First-principles data

r2SCAN+U shifted to the HSE06 gap predicts that FrCoAlF6 in Imma has a long-wavelength index of refraction of 1.50, a high-frequency dielectric constant of 2.25, a refractive index n (λ = 589 nm) of 1.51, a long-wavelength birefringence of 0.009, an optical anisotropy Δn (589 nm) of 0.010 and an Abbe number V_d of 91.
r2SCAN+rVV10 shifted to the HSE06 gap predicts that C13H10N4O4 in P-1 has a long-wavelength index of refraction of 2.00, a high-frequency dielectric constant of 4.01, a refractive index n (λ = 589 nm) of 2.25, a long-wavelength birefringence of 0.814, an optical anisotropy Δn (589 nm) of 1.273 and a direct absorption onset at α = 1 μm⁻¹ of 2.75 eV.
r2SCAN+rVV10 shifted to the HSE06 gap gives USe2I2 in P-1 a long-wavelength index of refraction of 2.34, a high-frequency dielectric constant of 5.46, a refractive index n (λ = 589 nm) of 2.53, a long-wavelength birefringence of 0.182, an optical anisotropy Δn (589 nm) of 0.253 and a direct absorption onset at α = 1 μm⁻¹ of 2.25 eV.
r2SCAN+rVV10 shifted to the HSE06 gap gives Ba2Np3Se8 in C2/m a long-wavelength index of refraction of 2.42, a high-frequency dielectric constant of 5.88, a refractive index n (λ = 589 nm) of 2.84, a long-wavelength birefringence of 0.200, an optical anisotropy Δn (589 nm) of 0.478 and a direct absorption onset at α = 1 μm⁻¹ of 1.99 eV.